lithium tin chloride (LiSn2Cl5) (space group P1)
functional: HSEsol
unit cell volume (8 atoms): 208.8 Å³

rubidium scandium titanium sulfide (RbSc13Ti6S32) (space group P2/m)
functional: r²SCAN+rVV10
unit cell volume (Z = 1): 1161 Å³
volume per atom: 22.32 Å³